DFT results

Q: What does r2SCAN+rVV10 give for tetragonal barium disulfide (BaS2) (I4/mcm)?
A: The vibrational entropy (50 K) is 14.4 J/(mol K), the vibrational entropy (100 K) is 41.1 J/(mol K), the vibrational entropy (200 K) is 81.3 J/(mol K), the vibrational entropy (298 K) is 108.3 J/(mol K), the vibrational entropy (600 K) is 158.4 J/(mol K) and the vibrational entropy (1000 K) is 196.2 J/(mol K).

Q: What does r²SCAN give for NaMg(SO4)F (C2/c)?
A: The vibrational entropy (50 K) is 10.4 J/(mol K), the vibrational entropy (100 K) is 39.2 J/(mol K), the vibrational entropy (200 K) is 99.2 J/(mol K), the vibrational entropy (298 K) is 148.8 J/(mol K), the vibrational entropy (600 K) is 259.2 J/(mol K) and the vibrational entropy (1000 K) is 352.8 J/(mol K).

Task: estimate the r²SCAN result for cubic magnesium orthosilicate (Mg2SiO4) (Fd-3m).
Answer: vibrational entropy (50 K) 0.7 J/(mol K), vibrational entropy (100 K) 8.4 J/(mol K), vibrational entropy (200 K) 42.7 J/(mol K), vibrational entropy (298 K) 81.9 J/(mol K), vibrational entropy (600 K) 177.1 J/(mol K) and vibrational entropy (1000 K) 259.7 J/(mol K)
In the lab, Mg2SiO4 (Fd-3m) shows a standard entropy of 82.7 J/(mol K) (ringwoodite, 298 K, calorimetry).

Q: What does r2SCAN+U give for Sr3FeRhO6 (R-3c)?
A: The vibrational entropy (50 K) is 13 J/(mol K), the vibrational entropy (100 K) is 59 J/(mol K), the vibrational entropy (200 K) is 161 J/(mol K), the vibrational entropy (298 K) is 243 J/(mol K), the vibrational entropy (600 K) is 416 J/(mol K) and the vibrational entropy (1000 K) is 551 J/(mol K).

Q: What does r2SCAN+rVV10 give for monoclinic AgAuSe (P21)?
A: The vibrational entropy (50 K) is 31.5 J/(mol K), the vibrational entropy (100 K) is 66.6 J/(mol K), the vibrational entropy (200 K) is 112.2 J/(mol K), the vibrational entropy (298 K) is 140.7 J/(mol K), the vibrational entropy (600 K) is 192.3 J/(mol K) and the vibrational entropy (1000 K) is 230.4 J/(mol K).

Task: estimate the r2SCAN+U result for tetragonal manganese dioxide (MnO2) (P42/m).
Answer: vibrational entropy (50 K) 1.5 J/(mol K), vibrational entropy (100 K) 6.0 J/(mol K), vibrational entropy (200 K) 21.9 J/(mol K), vibrational entropy (298 K) 39.0 J/(mol K), vibrational entropy (600 K) 81.3 J/(mol K) and vibrational entropy (1000 K) 117.0 J/(mol K)
Experimentally, MnO2 (phase not stated) has a standard entropy of 12.7 cal/(mol K) (298 K, nonstoichiometric compound).

Task: estimate the r²SCAN result for trigonal YCuS2 (P3m1).
Answer: vibrational entropy (50 K) 12.4 J/(mol K), vibrational entropy (100 K) 40.8 J/(mol K), vibrational entropy (200 K) 90.8 J/(mol K), vibrational entropy (298 K) 126.0 J/(mol K), vibrational entropy (600 K) 192.8 J/(mol K) and vibrational entropy (1000 K) 242.8 J/(mol K)

Q: What does r²SCAN give for A15 trimolybdenum silicide (Mo3Si) (Pm-3n)?
A: The vibrational entropy (50 K) is 3.6 J/(mol K), the vibrational entropy (100 K) is 22.4 J/(mol K), the vibrational entropy (200 K) is 66.4 J/(mol K), the vibrational entropy (298 K) is 100.4 J/(mol K), the vibrational entropy (600 K) is 166.0 J/(mol K) and the vibrational entropy (1000 K) is 216.0 J/(mol K).
Measurements on it find a standard entropy of 106.3 J/(mol K) (single crystal, 298 K).